At the DFT-r2SCAN level, tetragonal CoRu₃NbTi₃ (space group P4mm) shows a unit cell volume (Z = 1) of 116.0 Å³.